Calculated properties

[rVV10] sodium nitrite [No. 44]: conventional cell volume (8 atoms) = 103.4 Å³
[r2SCAN] Cs3ScSb2 [No. 72]: unit cell volume (24 atoms) = 1159 Å³
[HSE06] MgAg2GeSe4 [No. 121]: volume of the conventional unit cell (Z = 2) = 417.7 Å³, volume per atom = 26.10 Å³
[MACE-MPA-0 (machine-learned potential)] Ba2SrLa3Ca6 [I4mm]: volume of the unit cell (Z = 2) = 1067 Å³
[LDA] rock-salt MgSe [Fm-3m]: cell volume (8 atoms) = 156.8 Å³, volume per atom = 19.61 Å³
[r2SCAN] Mo2PtNi [Pmm2]: cell volume V = 56.55 Å³, number of atoms in the cell = 4, volume per atom = 14.14 Å³
[LDA] GaBC [No. 187] (remark: doubtful: it relaxed to a cell whose proportions differ from the given one's by over 8%): cell volume V = 30.34 Å³, number of formula units Z = 1, volume per atom = 10.11 Å³
[PET-OMat-S (machine-learned potential)] Hf6NbC4N3 [No. 160]: unit-cell volume (hexagonal axes, Z = 3) = 507.3 Å³